First-principles data

crystal, symmetry, functional, result
indium palladium arsenide InPd5As, "P4/mmm, No. 123", r2SCAN, cell volume (Z = 1) 113.1 Å³
BaSrTiZrO6, "F-43m, No. 216", PBEsol, unit-cell volume (40 atoms) 531.1 Å³
intermetallic Ca2MgNi4Al3, "P-4m2, No. 115", r2SCAN, cell volume 172.1 Å³; number of formula units Z 1
Ra4S3O, "C2/m, No. 12", HSE06, conventional cell volume (16 atoms) 509.4 Å³
intermetallic Sr2MgGa7, "P-4m2, No. 115", PBEsol, unit cell volume (Z = 1) 213.2 Å³; volume per atom 21.32 Å³
Sn2GeS4, "P21/c, No. 14", r2SCAN+rVV10, unit-cell volume 698.9 Å³; number of atoms in the cell 28
potassium manganese fluoride K2MnF6, "P63mc, No. 186", HSE06, unit cell volume 272.2 Å³; number of formula units Z 2
intermetallic Pd7PtAu4, "P-1, No. 2", r2SCAN, volume of the unit cell 190.1 Å³; number of formula units Z 1
Mg6CdHf(BO3)6, R-3, r2SCAN, "conventional cell volume (hexagonal axes, 96 atoms) 1067 Å³"
lanthanum bismuth copper oxide LaBiCu2O4, "P-3m1, No. 164", LDA, cell volume 136.0 Å³; number of atoms in the cell 8; volume per atom 17.00 Å³
calcium hydride CaH2, "Fm-3m, No. 225", SevenNet-l3i5 (machine-learned potential), cell volume V (12 atoms) 159.8 Å³
aluminum tantalum chloride AlTaCl8, "C2/m, No. 12", r2SCAN+rVV10, volume of the conventional unit cell 1066 Å³; number of formula units Z 4